{"compound": "Fe12O13", "space_group": "P1", "method": "r²SCAN+U", "energy above hull [meV/atom]": 31, "density [g/cm³]": 5.60}
{"compound": "CaScPuO6", "space_group": "P-31c", "method": "r2SCAN", "energy above hull [meV/atom]": 44, "cohesive energy [eV/atom]": 5.95, "density [g/cm³]": 5.61, "formation energy with spin-orbit coupling [eV/atom]": -3.093}
{"compound": "K3YbSi2O7", "space_group": "P63/mcm", "method": "r2SCAN", "energy above hull [meV/atom]": 0.0, "cohesive energy [eV/atom]": 5.46, "density [g/cm³]": 3.86, "formation energy with spin-orbit coupling [eV/atom]": -2.866}
{"compound": "Ho2Si4CN6", "space_group": "P21/c", "method": "r2SCAN", "remark": "4f levels left out", "energy above hull [meV/atom]": 0.0, "density [g/cm³]": 5.94}
{"compound": "Ba3P2S8", "space_group": "P21/c", "method": "r²SCAN+rVV10", "energy above hull [meV/atom]": 0.0, "cohesive energy [eV/atom]": 4.47, "density [g/cm³]": 3.64}
{"compound": "KNa2TlI4", "space_group": "P2/m", "method": "r²SCAN+rVV10", "energy above hull [meV/atom]": 14, "cohesive energy [eV/atom]": 2.75, "density [g/cm³]": 4.41, "formation energy with spin-orbit coupling [eV/atom]": -1.295}
{"compound": "C10H6Cl4GaNSe2", "space_group": "P-1", "method": "r²SCAN+rVV10", "energy above hull [meV/atom]": 221, "cohesive energy [eV/atom]": 4.80, "density [g/cm³]": 2.41}
{"compound": "C11H14ClNO3S", "space_group": "P-1", "method": "r²SCAN+rVV10", "energy above hull [meV/atom]": 219, "cohesive energy [eV/atom]": 4.63, "density [g/cm³]": 1.52}
{"compound": "RbYSnTe3", "space_group": "P21/m", "method": "r²SCAN+rVV10", "energy above hull [meV/atom]": 24, "cohesive energy [eV/atom]": 3.87, "density [g/cm³]": 4.91, "formation energy with spin-orbit coupling [eV/atom]": -1.169}
{"compound": "MgMnSiO5", "space_group": "P-1", "method": "r²SCAN+U", "energy above hull [meV/atom]": 62, "density [g/cm³]": 3.94}
{"compound": "U3O8", "space_group": "Cmcm", "measured": "density 8.32 g/cm³ (β)", "method": "r²SCAN+U", "energy above hull [meV/atom]": 0.0, "density [g/cm³]": 8.23}
{"compound": "EuYGe2O7", "space_group": "C2", "method": "r2SCAN", "energy above hull [meV/atom]": 28, "cohesive energy [eV/atom]": 5.74, "density [g/cm³]": 5.23}
{"compound": "Pb2OClF", "space_group": "Cmme", "method": "r2SCAN", "energy above hull [meV/atom]": 0.0, "cohesive energy [eV/atom]": 3.90, "density [g/cm³]": 7.65, "formation energy with spin-orbit coupling [eV/atom]": -1.652}
{"compound": "tetragonal lanthanum oxide fluoride", "measured": "LaOF (CaF2 type, Fm-3m): density 6 g/cm³ (X-ray density from lattice constants, X-ray diffraction)", "method": "r2SCAN", "energy above hull [meV/atom]": 0.0, "cohesive energy [eV/atom]": 6.71, "density [g/cm³]": 5.97}
{"compound": "Ba2MnTe3", "space_group": "Pnma", "method": "r²SCAN+rVV10", "energy above hull [meV/atom]": 0.0, "cohesive energy [eV/atom]": 4.19, "density [g/cm³]": 5.43, "formation energy with spin-orbit coupling [eV/atom]": -1.610}
{"compound": "CrPTeS3", "space_group": "C2/m", "method": "r²SCAN+rVV10", "energy above hull [meV/atom]": 70, "cohesive energy [eV/atom]": 3.65, "density [g/cm³]": 3.65, "formation energy with spin-orbit coupling [eV/atom]": -0.480}